Simulation summary

We ran optB86b-vdW on W5MoN6 (P-6m2) and found that its D(E) averaged from about 0.4 eV below to about 0.4 eV above E_F is 0.538 states/eV per atom.
When La2PdPtGe4 (C2/m) (2/2 superlattice) is calculated with AM05, the D(E) averaged from about 0.4 eV below to about 0.4 eV above E_F is 0.398 states/eV per atom.
When PtCuAl6 (Pmmm) is calculated with TM, the D(E) averaged from about 0.4 eV below to about 0.4 eV above E_F is 0.357 states/eV per atom.
When a Sb_Ti⁰ center in TiSbTe (C2/m) (30-atom simulation cell) is calculated with DFT (PBEsol), the D(E) averaged from about 0.4 eV below to about 0.4 eV above E_F is 0.389 states/eV per atom.